First-principles data

## Tl₄InBr₅(100) surface in I4/m, 10.3 Å thin film
DFT (LDA) results
surface EA: 3.26 eV